Calculated properties

r²SCAN+rVV10 run on orthorhombic Zn2(TeO3)Br2 (Pccn) finished: crystallographic density Dx = 4.84 g/cm3, ΔE vs. competing phases = -21 meV per atom, energy of cohesion = 3.43 eV/atom [measured: density 4.725 g/cm³ (orthorhombic, single crystal, calculated from X-ray cell)]
SevenNet-l3i5 (machine-learned potential) run on cubic TaWNb2 (F-43m) finished: lowest zone-centre optic mode frequency (negative when imaginary) = 103.1 cm-1